First-principles data

PET-OMAD-S (machine-learned potential) run on hexagonal intermetallic CaMg14Nb in P-6m2, hexagonal finished: unit cell volume (16 atoms) = 360.1 Å³